First-principles data

r2SCAN meta-GGA gives MoNaKO<sub>2</sub>F<sub>4</sub> (#129) a field gradient Vzz (K) of 0.94 ×10²¹ V/m², a field gradient's asymmetry (K) of 0.00, a quadrupole coupling size (K) of 1.37 MHz, a highest NQR line (K) of 0.683 MHz, a field gradient Vzz (Na) of -1.07 ×10²¹ V/m² and a field gradient's asymmetry (Na) of 0.00.
r²SCAN+rVV10 gives CuAg<sub>3</sub>S<sub>2</sub> (#166) a field gradient Vzz (S) of -3.40 ×10²¹ V/m², a field gradient's asymmetry (S) of 0.00, a quadrupole coupling size (S) of 5.71 MHz and a highest NQR line (S) of 2.86 MHz.
r2SCAN meta-GGA predicts that Th(TeO<sub>3</sub>)<sub>2</sub> (thorium tellurite) (#14) has a field gradient Vzz (Th) of 27.3 ×10²¹ V/m², a field gradient's asymmetry (Th) of 0.28, a quadrupole coupling size (Th) of 2052 MHz and a highest NQR line (Th) of 606 MHz.
r²SCAN+rVV10 gives InSb<sub>3</sub>Te<sub>6</sub> (#11) a field gradient Vzz (In) of 5.06 ×10²¹ V/m², a field gradient's asymmetry (In) of 0.17, a quadrupole coupling size (In) of 94.4 MHz and a highest NQR line (In) of 15.7 MHz.
r2SCAN meta-GGA gives Ag<sub>4</sub>Mg<sub>3</sub>Sc<sub>2</sub> (#164) a field gradient Vzz (Sc) of 0.50 ×10²¹ V/m², a field gradient's asymmetry (Sc) of 0.00, a quadrupole coupling size (Sc) of 2.68 MHz and a highest NQR line (Sc) of 0.574 MHz.
r2SCAN meta-GGA predicts that W<sub>2</sub>CuTmO<sub>8</sub> (#13) has a field gradient Vzz (W) of 21.4 ×10²¹ V/m² and a field gradient's asymmetry (W) of 0.82.
r2SCAN meta-GGA predicts that Pt<sub>8</sub>Pd<sub>2</sub>Ge (#12) has a field gradient Vzz (Pd) of 1.97 ×10²¹ V/m², a quadrupole coupling size (Pd) of 31.4 MHz, a highest NQR line (Pd) of 9.34 MHz, a field gradient Vzz (Ge) of -3.89 ×10²¹ V/m² and a field gradient's asymmetry (Ge) of 0.88.
r²SCAN+rVV10 gives CuTlTe (#187) a field gradient Vzz (Tl) of -2.03 ×10²¹ V/m², a field gradient's asymmetry (Tl) of 0.00, a field gradient Vzz (Cu) of 7.96 ×10²¹ V/m², a field gradient's asymmetry (Cu) of 0.00, a quadrupole coupling size (Cu) of 42.3 MHz and a highest NQR line (Cu) of 21.2 MHz.
r²SCAN+U predicts that IrNi<sub>2</sub>TlO<sub>6</sub> (#146) has a field gradient Vzz (Tl) of 25.1 ×10²¹ V/m² and a field gradient's asymmetry (Tl) of 0.00.
r2SCAN meta-GGA predicts that BaLaIr4Ge4 (P4/mmm) has a field gradient Vzz (Ba) of -10.5 ×10²¹ V/m², a field gradient's asymmetry (Ba) of 0.00, a quadrupole coupling size (Ba) of 60.2 MHz, a highest NQR line (Ba) of 30.1 MHz, a field gradient Vzz (La) of -10.3 ×10²¹ V/m² and a field gradient's asymmetry (La) of 0.00.
r²SCAN+U+rVV10 gives CuAgBaCl<sub>5</sub> (#15) a field gradient Vzz (Cu) of -10.3 ×10²¹ V/m², a field gradient's asymmetry (Cu) of 0.04, a quadrupole coupling size (Cu) of 54.9 MHz and a highest NQR line (Cu) of 27.5 MHz.
r2SCAN meta-GGA gives NbPSe (#71) a field gradient Vzz (Nb) of -7.21 ×10²¹ V/m², a field gradient's asymmetry (Nb) of 0.37, a quadrupole coupling size (Nb) of 55.8 MHz, a highest NQR line (Nb) of 9.20 MHz, a field gradient Vzz (P) of 8.06 ×10²¹ V/m² and a field gradient's asymmetry (P) of 0.02.
r2SCAN meta-GGA predicts that Rh<sub>3</sub>Sr<sub>3</sub>As<sub>2</sub> (#62) has a field gradient Vzz (As) of -3.93 ×10²¹ V/m², a field gradient's asymmetry (As) of 0.47, a quadrupole coupling size (As) of 29.6 MHz and a highest NQR line (As) of 15.3 MHz.
r2SCAN meta-GGA gives Au<sub>6</sub>La<sub>2</sub>Sr (#191) a field gradient Vzz (Sr) of 2.03 ×10²¹ V/m², a field gradient's asymmetry (Sr) of 0.00, a quadrupole coupling size (Sr) of 15.0 MHz, a highest NQR line (Sr) of 2.49 MHz and a field gradient's asymmetry (La) of 0.00.
r2SCAN meta-GGA predicts that Ti3Bi (Cmcm) has a field gradient Vzz (Bi) of 7.02 ×10²¹ V/m², a field gradient's asymmetry (Bi) of 0.23, a quadrupole coupling size (Bi) of 71.6 MHz and a highest NQR line (Bi) of 11.9 MHz.
r²SCAN+rVV10 predicts that beta-indium iodate has a field gradient Vzz (In) of 1.89 ×10²¹ V/m², a field gradient's asymmetry (In) of 0.00, a quadrupole coupling size (In) of 35.2 MHz, a highest NQR line (In) of 5.87 MHz, a field gradient Vzz (I) of -58.3 ×10²¹ V/m² and a field gradient's asymmetry (I) of 0.16.